First-principles data

| Formula | Symmetry | Case | Functional | Remark | Polarization-averaged long-wavelength refractive index |
|---|---|---|---|---|---|
| ordered ZnS0.25Se0.5Te0.25 | Pmm2, no. 25 | at 2 gigapascals | PBEsol | doubtful | 2.761 |